crystal & symmetry & functional & width of the hyperbolic range of photon energy [eV] & chroma C* & lightness L* & redness a* & yellowness b* & least plasma energy over polarisations [eV] \\
\hline
Li2PdAl & F-43m & r2SCAN meta-GGA & 0.00 & 11 & 93 & -3 & 11 & 7.63 \\
C15 Pd2Sr & - & r2SCAN meta-GGA & 0.00 & 13 & 81 & -5 & 12 & 2.88 \\